1. Co1 Li1 Mn1 O4 (space group Imma): r2SCAN cell volume 257.6 Å³, number of atoms in the cell 28
2. Co5 Mo1 Nb1 Pt1 (space group P1): PBEsol cell volume 289.0 Å³, number of atoms in the cell 24
3. Co3 Fe1 Ge4 (space group R3): r2SCAN cell volume (hexagonal axes) 295.7 Å³, number of formula units Z 3
4. S1 Se1 Sn2 (space group Pmn21): PBE cell volume 216.0 Å³, number of formula units Z 2, volume per atom 27.00 Å³
5. Fe1 Mn1 P2 (space group Pmn21): PBEsol cell volume (8 atoms) 88.13 Å³
6. Ge1 Ti1 (space group P63/mmc): PBE cell volume (4 atoms) 72.22 Å³
7. Ir2B (space group Pnnm): r2SCAN cell volume (Z = 2) 74.22 Å³
8. C1 Fe2 Si1 Th1 (space group Cmcm): r2SCAN+rVV10 cell volume (Z = 4) 295.0 Å³
9. Ag1 Ba2 (space group I4/mmm): r2SCAN cell volume 262.4 Å³, number of formula units Z 2
10. Cr1 O2 Sr1 (space group P4/mmm): r2SCAN+U cell volume 54.56 Å³, number of atoms in the cell 4
11. Ag3 La5 (space group P4/mmm): MACE-MPA-0 (machine-learned potential) cell volume 241.1 Å³, number of atoms in the cell 8
12. Pd2 Sb1 Te3 (space group P-3m1): r2SCAN cell volume 295.6 Å³, number of formula units Z 2